r2SCAN+rVV10 gives AuRhTe$_{4}$ (#10) an elastic modulus c$_{44}$ of 36.6 GPa, an elastic modulus c$_{55}$ of 25.9 GPa, an elastic modulus c$_{66}$ of 37.0 GPa, an elastic modulus c$_{15}$ of -2.8 GPa, an elastic modulus c$_{25}$ of 17.9 GPa and an elastic modulus c$_{35}$ of 0.4 GPa.

DFT-HSE06 gives In$_{3}$TeSe$_{3}$ (#148) a calculated E$_{g}$^SOC of 0.00 eV.

r2SCAN+rVV10 predicts that SrCa$_{5}$P$_{4}$ (#12) has an elastic modulus c$_{44}$ of 30.3 GPa, an elastic modulus c$_{55}$ of 7.4 GPa, an elastic modulus c$_{66}$ of 36.5 GPa, an elastic modulus c$_{15}$ of -2.5 GPa, an elastic modulus c$_{25}$ of -0.6 GPa and an elastic modulus c$_{35}$ of -2.0 GPa.

r2SCAN+rVV10 with HSE06 band edges gives monolayer InSe on Cu(111) (remark: this method failed a lab check: a barrier's change between two contacts, against spectra) a barrier height Φ$_{Bn}$ of 0.264 eV and a barrier height Φ$_{Bp}$ of 2.148 eV.

DFT-r2SCAN gives LaY$_{5}$Bi$_{6}$ (#12) (uniaxial strain ∥ [100]: -2.4%) a longest Y bond length in the first coordination shell of 3.189 Å and a mean transverse normal strain of 0.706 %.

r2SCAN+rVV10 predicts that the BaTe$_{3}$(001)/Co$_{3}$O$_{4}$(100) interface has a work of separation of 1.41 J m-2, a smallest cross-interface atomic separation of 2.07 Å and an interface dipole Δ of -0.54 eV.

DFT-HSE06 gives LaTiP2 (R-3m) (remark: doubtful: it includes the strain energy of another functional's geometry) an E$_{f}$ of -1.40 eV/atom.

PET-OMat-S (machine-learned potential) predicts that PbSi$_{2}$CGe$_{2}$ (#156) has a lowest optical phonon frequency at Γ (imaginary shown as negative) of 54.30 cm⁻¹.

DFT-r2SCAN predicts that ScRuPtGa (#216) has a N_3d(E$_{F}$) of Sc in states/(eV·Sc atom) of 0.085, a N_4d(E$_{F}$) of Ru in states/(eV·Ru atom) of 0.18, a N_5d(E$_{F}$) of Pt in states/(eV·Pt atom) of 0.065, a N_4s(E$_{F}$) of Ga in states/(eV·Ga atom) of 0.001 and a N_4p(E$_{F}$) of Ga in states/(eV·Ga atom) of 0.050.

DFT-r2SCAN predicts that the (100) surface of A15 Nb$_{3}$Ga (terminated by a half-occupied layer of Nb over Nb$_{2}$Ga) has an isotropic surface stress f (tensile positive) of 2.2 N/m.

r2SCAN+rVV10 gives Cs$_{3}$TaCl$_{7}$ (#127) a NN Ta–Cl separation of 2.40 Å and a NN Cs–Cl separation of 3.43 Å.

r2SCAN+U predicts that Fe2Mo3O8 (Cmc21) has a paramagnetic Curie–Weiss temperature of -37 K. When Fe2Mo3O8 (P63mc) is measured, the Curie-Weiss temperature is -75 K (along c).